DFT results

- Fm-3m Ni(111) contact on P63mc CdSe(10-10): r2SCAN+rVV10 with HSE06 band edges (remark: this method failed a lab check: a barrier's change between two metals on one substrate) n-SBH 0.0300 eV, p-SBH 1.43 eV
- Cs2KAl3F12 (R-3m): DFT-r2SCAN ΔHf -3.67 eV per atom
- cubic pyrochlore scandium pyrogermanate: r2SCAN with the gap of HSE06, with independent particles optical constant k of the film at 365 nm 0.00, film RI at 365 nm 2.08
- Bi2Ge3Te6 (R3m), conduction electrons: HSE06+SOC Seebeck coefficient α for a doping density of 1e+18/cm³ at 300 K -12 μV/K, Seebeck coefficient α for a doping density of 1e+19/cm³ at 300 K -26 μV/K, Seebeck coefficient α for a doping density of 1e+20/cm³ at 300 K -95 μV/K, Seebeck coefficient α for a doping density of 1e+21/cm³ at 300 K -34 μV/K